formula & space group & theory & mean separation ⟨d⟩ between sulfur and its 3 closest neighbors [Å] & mean separation ⟨d⟩ between selenium and its 3 closest neighbors [Å] \\
\hline
GaIn$_{3}$TeSe$_{2}$S & Pm & r²SCAN & 2.495 & 2.629 \\